Calculated properties

compound, symmetry, case, method, remark, result
potassium lead rhodium oxide K₂PbRh₂O₆, "C2/m, No. 12", -, r²SCAN shifted to the HSE06 gap, -, "calculated optical absorption onset relative to Eg 0.39 eV; direct absorption onset at α = 10 μm⁻¹ 2.80 eV; direct contribution to the absorption coefficient at 589 nm 0.00 per μm; ideal solar cell efficiency η (thickness L = 0.5 μm, direct absorption) 6.6 %"
Sc₄SiTe₃, "P2/c, No. 13", gap: HSE06, "r²SCAN, with independent particles", -, thickness needed to block 193 nm light to OD 3 59 nm; film n at 193 nm 1.85; k_film(193 nm) 1.82
Ba2DySbO6, Fm-3m, -, DFT (r2SCAN), -, average phonon frequency of the Ba atoms 97 cm⁻¹; average phonon frequency of the Dy atoms 155 cm⁻¹; average phonon frequency of the Sb atoms 251 cm⁻¹; average phonon frequency of the O atoms 386 cm⁻¹
Sr2CuO2Cl2, I4/mmm, at 300 K, DFT (r2SCAN), -, phonon frequency below which 50% of the heat is carried 81 cm⁻¹; phonon frequency below which 90% of the heat is carried 237 cm⁻¹
intermetallic Ti₃Ir₂Pt, "P4/mmm, No. 123", -, DFT (LDA), -, formation energy from the elements -0.9 eV atom⁻¹
InAl2BSb4, P3m1, -, TM, -, formation energy from the elements 0.2 eV atom⁻¹
intermetallic ErAu₂In, "Fm3̄m, No. 225", -, DFT (r2SCAN), -, real relative permittivity (n² − k²) at 633 nm -20; imaginary part of the dielectric function at 633 nm 11
scandium niobium sulfide ScNb₃S₆, "P6₃22, No. 182", -, DFT (r2SCAN), -, volume 19 A^3/atom
Ca₃Si₈P₁₄, "P2₁/c, No. 14", (100) surface plane, DFT (r2SCAN), -, surface ionization potential 5.1 eV
AgCr2Te4, Fd-3m, -, DFT (r2SCAN), -, bulk modulus B0 55 GPa
magnesium cadmium selenide Mg₂CdSe₃, "Cc, No. 9", temperature: 300 K, r²SCAN+rVV10, -, phonon frequency at 50% of cumulative κ_lat (grain size 100 nm) 41 cm⁻¹; phonon frequency at 90% of cumulative κ_lat (grain size 100 nm) 114 cm⁻¹
intermetallic Co₅Ag₃, "Cmmm, No. 65", -, DFT-PBEsol, -, formation energy from the elements 0.4 eV atom⁻¹
intermetallic Ca₂MgIn, "Fm3̄m, No. 225", -, DFT (r2SCAN), -, imaginary part of the interband dielectric function at 0.5 eV 45; imaginary part of the interband dielectric function at 0.75 eV 42; imaginary part of the interband dielectric function at 1 eV 21; imaginary part of the interband dielectric function at 1.25 eV 11; imaginary part of the interband dielectric function at 1.5 eV 11; imaginary part of the interband dielectric function at 2 eV 23
MnV₃P₄O₁₆, "Pm, No. 6", -, DFT (r2SCAN), -, net spin moment 0.4 μ_B/atom
amorphous La69Zr31 oxide, -, -, r²SCAN+rVV10, a learned potential made the glass; this method failed its lab check; its conductivities tend to be low, Allen-Feldman thermal conductivity at 600 K 0.837 W/m·K
vertical WTe₂/antimonene heterostructure of monolayers, -, -, r²SCAN+rVV10, -, interlayer binding energy 13.7 meV/Å²; interlayer separation 3.87 Å; interface dipole potential step -0.103 eV